First-principles data

Calculations on Ba2HfNbSe6 (P4/mmm) with SOGGA yield a power reflection coefficient at 589 nm of 36.52 %, a refractive index at 589 nm of 2.321, an extinction coefficient k at 589 nm of 1.897, a refractive index at 193 nm of 1.548 and an extinction coefficient k at 193 nm of 1.647.